DFT results

| formula | symmetry | method | avg. NN distance at the Be site (4 neighbors) [Å] |
|---|---|---|---|
| Be₄Mg₂SeTe₅ | Cm, no. 8 | DFT (r2SCAN) | 2.470 |